| Crystal | Symmetry | Method | Result |
|---|---|---|---|
| UPtGa | P-62m, #189 | r2SCAN meta-GGA | mean Bader basin volume (U) 20.4 Å³; mean Bader basin volume (Pt) 23.7 Å³; mean Bader basin volume (Ga) 15.7 Å³ |
| LiSH·H2O | C2/m, #12 | r²SCAN+rVV10 | energy above hull 0.0 meV/atom; cohesive energy 3.41 eV/atom; density 1.41 g/cm³ |
| YScPdZn | P4mm | r2SCAN meta-GGA | plasma frequency 4.30 eV; rms Fermi velocity 4.89 ×10⁵ m/s; resistivity times mean free path 13.4 ×10⁻¹⁶ Ω m²; lowest plasma frequency 3.79 eV; highest plasma frequency 4.53 eV; resistivity times mean free path along best axis 12.3 ×10⁻¹⁶ Ω m² |
| CrRuRhSi | F-43m, #216 | r2SCAN meta-GGA | volume 13 Å³ per atom |